| crystal | symmetry | case | functional | result |
|---|---|---|---|---|
| hafnium oxide | P4<sub>2</sub>/nmc | - | r2SCAN | avg. Bader vol. (Hf) 9.7 Å3; avg. Bader vol. (O) 11.8 Å3 |
| PtPdNi<sub>2</sub> | R-3m | ferromagnetic order | PBEsol | ΔH<sub>f</sub> 0.08 eV per atom |
| RhPd<sub>3</sub> | I4/mmm | - | r2SCAN | main component V<sub>zz</sub> of the EFG tensor at Rh -0.66 ×10²¹ V/m²; quadrupole asymmetry parameter for rhodium 0.00 |
| NbAu<sub>3</sub> | P4/mmm | (102) face | r²SCAN+rVV10 | E<sub>vac</sub> − E<sub>F</sub> 4.89 eV |